First-principles data

DFT-HSE06 gives Y<sub>3</sub>ScIr<sub>4</sub> (space group No. 123) a unit cell volume of 151.0 Å³ and a number of formula units Z of 1.
DFT-r2SCAN predicts that Li<sub>2</sub>Al<sub>2</sub>SiAs<sub>4</sub> (space group No. 62) has a unit cell volume (36 atoms) of 745.2 Å³.
r²SCAN+rVV10 predicts that Y<sub>5</sub>Tl<sub>2</sub>Te<sub>2</sub> (space group No. 64) has a cell volume V (Z = 4) of 1018 Å³.
DFT (LDA) predicts that B2 TiRu (space group Pm-3m) has a volume of the unit cell of 27.56 Å³ and a number of formula units Z of 1.
AM05 predicts that Zn<sub>2</sub>SiO<sub>4</sub> (space group No. 122) has a conventional cell volume of 315.9 Å³ and a number of atoms in the cell of 28.
DFT-PBEsol predicts that Ag2Cu4Pt (space group Imm2) has a volume of the unit cell of 188.7 Å³ and a number of atoms in the cell of 14.
DFT-PBE gives SiGe (space group R3m) a volume of the conventional unit cell (hexagonal axes) of 527.2 Å³, a number of formula units Z of 12 and a volume per atom of 21.97 Å³.
DFT-r2SCAN predicts that TaW6 (space group R-3m) has a unit cell volume (hexagonal axes) of 339.1 Å³ and a number of formula units Z of 3.
r²SCAN+rVV10 predicts that SrThS<sub>3</sub> (space group No. 62) has a conventional cell volume of 504.8 Å³ and a number of atoms in the cell of 20.
MACE-MPA-0+D3(BJ) (machine-learned potential) gives HfZr<sub>3</sub>O<sub>8</sub> (space group No. 1) a unit cell volume of 143.5 Å³ and a number of formula units Z of 1.
DFT-PBEsol predicts that Ca3Nb2O8 (space group R-3m) has a unit cell volume (hexagonal axes) of 555.8 Å³ and a number of formula units Z of 3.
DFT-PBEsol gives Hf<sub>4</sub>PtCu (space group No. 123) a unit cell volume (6 atoms) of 111.2 Å³.